Calculated properties

Q: What does r2SCAN give for Zr₂Ni₉Sb in P4/mmm?
A: The reflectivity at 450 nm is 56 %, the reflectivity at 550 nm is 57 %, the reflectivity at 633 nm is 62 % and the reflectivity at 650 nm is 62 %.